Simulation summary

With PET-OMat-S (machine-learned potential), we obtain for bcc Fe (Im-3m) a unit-cell volume of 22.77 Å³ and a number of atoms in the cell of 2.